DFT results

| Compound | Space group | System | Method | Remark | Result |
|---|---|---|---|---|---|
| GaAl4P4As | R3m | +3.6% shear strain between [0001] and [11-20] | PBEsol | - | harmonic mean of the directional hole effective masses 0.330 m_e; median photon energy of the optical transitions 4.487 eV; energy difference ΔE with respect to the unstrained lattice 3.367 meV atom⁻¹; shearing stress (τ) 1.437 GPa |
| rock-salt strontium monoxide | No. 225 | - | r2SCAN | - | harmonic mean of the directional hole effective masses 0.876 m_e |
| Cl5Cs2KOZr | No. 107 | - | PBEsol | doubtful | harmonic mean of the directional hole effective masses 1.644 m_e |
| NbO7Y3 | No. 63 | - | r2SCAN+D3(BJ)-ATM | - | harmonic mean of the directional hole effective masses 2.045 m_e |
| AlBNP | C2/m | at 15 GPa | MN15-L | - | harmonic mean of the directional hole effective masses 0.537 m_e |
| CdHg2ZnTe4 | P3m1 | - | r2SCAN | doubtful: the gap is so narrow that the bands may be inverted | harmonic mean of the directional hole effective masses 0.072 m_e |
| AgLaSe2 | No. 10 | - | r2SCAN | - | harmonic mean of the directional hole effective masses 0.502 m_e |
| IrLiSiZr | No. 216 | - | WC | - | harmonic mean of the directional hole effective masses 0.666 m_e; shear modulus (VRH average) 76.48 GPa; E_VRH 199.2 GPa; elastic tensor component C11 237.7 GPa; elastic tensor component C12 133.6 GPa |
| LaScCu2O4 | P-3m1 | - | r2SCAN | doubtful | harmonic mean of the directional hole effective masses 1.390 m_e |
| HfO8Zr3 | No. 1 | - | r2SCAN | - | harmonic mean of the directional hole effective masses 1.903 m_e |
| dialuminum tritelluride (Al2Te3) | No. 109 | - | r2SCAN+D3(BJ) | - | harmonic mean of the directional hole effective masses 0.422 m_e |
| MgLa2SiO6 | R-3 | -3.6% biaxial strain in the (0001) plane | PBEsol | doubtful | harmonic mean of the directional hole effective masses 1.696 m_e |